{"formula": "SrCoB3O7", "sg": "Cmme", "xc": "PBE+U", "conventional cell volume [Å³]": 450.2, "number of atoms in the cell": 48, "volume per atom [Å³]": 9.380}
{"formula": "Ca3SbIBr2", "sg": "P4/mmm", "xc": "optB88-vdW", "conventional cell volume (7 atoms) [Å³]": 234.1}
{"formula": "SiO2", "sg": "Pna2_1", "xc": "GGA-PBEsol", "conventional cell volume [Å³]": 180.7, "number of formula units Z": 4}
{"formula": "CaTi2In2Ga2", "sg": "Imm2", "xc": "LDA", "conventional cell volume (Z = 2) [Å³]": 262.0}
{"formula": "hcp Tb", "sg": "P63/mmc", "xc": "vdW-DF-cx", "conventional cell volume [Å³]": 60.94, "number of atoms in the cell": 2}
{"formula": "Pd2In", "sg": "R3m", "xc": "HSE", "conventional cell volume (hexagonal axes, 9 atoms) [Å³]": 155.9}
{"formula": "Y2Cr5Ga9", "sg": "I4/mmm", "xc": "GGA-PBE", "conventional cell volume [Å³]": 520.6, "number of atoms in the cell": 32, "volume per atom [Å³]": 16.27}
{"formula": "Mg3CdTe4", "sg": "P-43m", "xc": "r²SCAN+rVV10", "conventional cell volume [Å³]": 269.4, "number of atoms in the cell": 8}
{"formula": "Zn4TeSSe2", "sg": "P1", "xc": "Stillinger-Weber (force field)", "conventional cell volume [Å³]": 377.0, "number of formula units Z": 2, "volume per atom [Å³]": 23.56}
{"formula": "w-BN", "sg": "P6_3mc", "xc": "r²SCAN", "conventional cell volume (Z = 2) [Å³]": 23.58}
{"formula": "B2 TiRu", "sg": "Pm-3m", "xc": "GGA-PBEsol", "conventional cell volume (Z = 1) [Å³]": 28.27}
{"formula": "β-YAl3", "xc": "PET-OMat-S (machine-learned potential)", "conventional cell volume (hexagonal axes, Z = 9) [Å³]": 702.4, "volume per atom [Å³]": 19.51}